Simulation summary

According to r2SCAN+SOC, NbW4Mo (P-1) has a mean density of states in a window of roughly ±0.4 eV centred on EF of 0.382 states/eV per atom.
According to HSE06, Fr2TlMo3F12 (R-3m) has a calculated Eg (direct) of 3.39 eV.
According to HSE06, Ni9ZnSn2 (P4/mmm) has a mean density of states in a window of roughly ±0.4 eV centred on EF of 0.277 states/eV per atom, a spin polarization around the Fermi energy of 8.42 % and a highest spin moment of any atom of 0.824 μ_B.
According to r2SCAN with HSE06 band edges, a Zn-site vacancy (V_Zn) in Rb2ZnH4 (Pnma) (at the chemical potentials of the host's decomposition phases) has a formation energy at the VBM for charge state +2 of -3.22 eV and a formation energy at the VBM for charge state -2 of 10.17 eV.
At the r2SCAN+rVV10 level, FeSb2Se4 (C2/m) shows an average Bader charge of Fe of 0.99 e, an average Bader charge of Sb of 1.02 e and an average Bader charge of Se of -0.76 e.
According to r2SCAN with HSE06 band edges, substitutional N on the O site (N_O) in Na2LuMoO4(PO4) (Ibca) (at (0.04, 0.13, 0.77), Wyckoff 16f) (remark: further charges may be stable) has a no. of unpaired electrons for defect charge +3 of 0.00, a no. of unpaired electrons for defect charge +2 of 1, a no. of unpaired electrons for defect charge +1 of 0.00, a no. of unpaired electrons for defect charge 0 of 1 and a no. of unpaired electrons for defect charge -1 of 0.00.
According to r2SCAN, CuMnSnSe4 (Imma) has a DOS at the Fermi level (SOC included) of 0.29 per eV per atom.
At the r2SCAN+rVV10 level, ZnSn2SiO5 (P21/c) shows an E_f of -2.00 eV per atom.
At the r2SCAN+U level, Ni7(TeO3)6Cl2 (R-3) shows a total magnetic moment per atom of 0.00 μ_B/atom.
At the spin-polarised G₀W₀@HSE06 level, Mg4VO5 (I4/m) shows a height of the lowest empty d state above the conduction band bottom from one-shot GW on top of HSE06 of 1.77 eV.
According to r2SCAN, Ba5Hf2N6 (P-1) has a linear pressure coefficient of Eg of 62.2 meV/GPa, a calculated band gap volume deformation potential of -3.85 eV, a calculated volume deformation potential of the minimum direct band gap of -3.89 eV and a bulk modulus of elasticity of 61.8 GPa.
At the HSE06 level, Hf4Fe3Rh (P4/mmm) (remark: doubtful) shows an E_f of -0.29 eV per atom.
At the vdW-DF3-opt2 level, Ba4Sr3Ca2 (C2/m) (remark: doubtful: it includes the strain energy of another functional's geometry) shows an E_f of 0.03 eV per atom.
At the HSE06 + SOC level, electrons in CdO (F-43m) shows a S (300 K, doping 1e+18 cm⁻³) of -257 uV/K, a S (300 K, doping 1e+19 cm⁻³) of -97 uV/K and a S (300 K, doping 1e+20 cm⁻³) of -28 uV/K.
At the r2SCAN level, AgInSn (P2/m) shows a cell length a of 6.837 Å, a b-axis lattice constant of 3.066 Å, a c-axis lattice parameter of 6.920 Å, a crystallographic density Dx of 8.154 g/cc, an average nearest-neighbor distance of 2.994 Å and an angle β between the conventional lattice vectors a and c of 106.6 deg.
According to r2SCAN, ScHfCu2Al4 (Amm2) has a ratio of absorption cross-section to particle volume for a small sphere suspended in water at wavelengths of 400 to 700 nm of 13 μm²/μm³ and a ratio of absorption cross-section to particle volume for a small sphere suspended in water at wavelengths of 700 to 1350 nm of 4.6 μm²/μm³.